{"formula": "Ru2 Sc1 Ti1", "sg": "P4/mmm, tetragonal", "xc": "GGA-PBE", "unit cell volume (4 atoms) [Å³]": 61.94, "volume per atom [Å³]": 15.48}
{"formula": "MgZr3Ir2NiIn2", "sg": "Amm2", "xc": "HSE", "unit cell volume [Å³]": 327.0, "number of atoms in the cell": 18}